First-principles data

r2SCAN+U gives triclinic Co3Li2F12 in P1 a volume of the unit cell of 178.3 Å³ and a number of atoms in the cell of 17.
PBEsol predicts that tetragonal InSc2ZnN in P4/mmm has a unit cell volume of 81.34 Å³ and a number of atoms in the cell of 5.
r2SCAN+SOC predicts that tetragonal Al4Pt2RhAg in P4mm has a cell volume V of 116.1 Å³ and a number of formula units Z of 1.
PBEsol gives orthorhombic Al2InN3 in Imm2 a cell volume (12 atoms) of 145.3 Å³ and a volume per atom of 12.11 Å³.
GFN1-xTB (tight binding) predicts that orthorhombic SbB7N8 in Amm2 has a unit cell volume (Z = 2) of 331.8 Å³.
PBE predicts that InGaO3 in P63/mmc has a unit cell volume of 120.1 Å³ and a number of atoms in the cell of 10.
r2SCAN+U gives CdSnMo2O6 in R3 a unit cell volume (hexagonal axes) of 376.5 Å³, a number of atoms in the cell of 30 and a volume per atom of 12.55 Å³.
PET-OMAD-S (machine-learned potential) predicts that tetragonal RhMoZr6 in I4/mmm has a volume of the unit cell (16 atoms) of 315.8 Å³.
LDA predicts that cubic thallium chloride (TlCl) in Pm-3m has a cell volume (2 atoms) of 50.01 Å³.
OFR2 predicts that TaPt in Amm2 has a unit cell volume of 196.1 Å³ and a number of atoms in the cell of 12.
MACE-MPA-0 (machine-learned potential) gives InNbO4 in C2/m a conventional cell volume (48 atoms) of 713.0 Å³.
r2SCAN+U gives monoclinic WCrO3F in C2 a unit cell volume of 134.4 Å³ and a number of atoms in the cell of 12.
MACE-MPA-0 (machine-learned potential) gives monoclinic GeSi5N8 in Pm a volume of the conventional unit cell of 152.7 Å³ and a number of formula units Z of 1.
r²SCAN gives monoclinic Si3H4 in P2_1/m a unit cell volume of 226.1 Å³, a number of formula units Z of 2 and a volume per atom of 16.15 Å³.
rVV10 predicts that orthorhombic niobium disulfide (NbS2) in Cmcm has a unit cell volume of 236.9 Å³, a number of atoms in the cell of 12 and a volume per atom of 19.74 Å³.
r2SCAN+rVV10 predicts that K3Cu3P2 in R-3m has a unit cell volume (hexagonal axes) of 541.9 Å³, a number of atoms in the cell of 24 and a volume per atom of 22.58 Å³.
r²SCAN predicts that Sr7Mg5Si8O28 in P1 has a conventional cell volume of 652.8 Å³ and a number of formula units Z of 1.
r²SCAN gives δ-SnAu in P63/mmc a cell volume V (4 atoms) of 91.63 Å³.
PBEsol gives Sr2FeNbO6 in P4/mmm (remark: doubtful) a unit-cell volume (10 atoms) of 121.7 Å³.
GFN1-xTB (tight binding) predicts that In6AlGa3P10 in C2 has a volume of the unit cell (40 atoms) of 979.7 Å³ and a volume per atom of 24.49 Å³.
HSE06 predicts that tetragonal Zn8Mg in I4/mmm has a unit-cell volume of 283.7 Å³ and a number of atoms in the cell of 18.
r2SCAN+SOC predicts that monoclinic Cu2SiSe3 in Cc has a conventional cell volume (Z = 4) of 496.2 Å³.
r2SCAN+rVV10 gives monoclinic SbXe2F9 in Cc a unit cell volume of 853.4 Å³ and a number of atoms in the cell of 48.
MACE-MPA-0 (machine-learned potential) predicts that rhombohedral GaFe3Mn2S8 in R-3m has a conventional cell volume (hexagonal axes, 42 atoms) of 708.8 Å³.
r²SCAN predicts that tetragonal Al2Rh3Mg in P4/mmm has a volume of the conventional unit cell of 81.96 Å³ and a number of atoms in the cell of 6.
EAM (force field) gives alpha-titanium a volume of the unit cell of 35.74 Å³ and a number of atoms in the cell of 2.
HSE06+D3(BJ) gives monoclinic ThMgIBr5 in Cm a unit cell volume (16 atoms) of 546.8 Å³ and a volume per atom of 34.18 Å³.
PBEsol gives TiCrGe in P-62m a cell volume V (9 atoms) of 126.3 Å³.
HSE06 predicts that Sr2CaSnTe4 in P2/m has a conventional cell volume (8 atoms) of 281.2 Å³.
PBEsol gives rhombohedral AlBAs2 in R3m a volume of the conventional unit cell (hexagonal axes, Z = 3) of 218.1 Å³.
r²SCAN predicts that C15b Cu5Zr has a conventional cell volume of 317.8 Å³, a number of formula units Z of 4 and a volume per atom of 13.24 Å³.
rev-vdW-DF2 gives orthorhombic CuCdH2F2 in Cmmm a volume of the unit cell (Z = 2) of 132.7 Å³.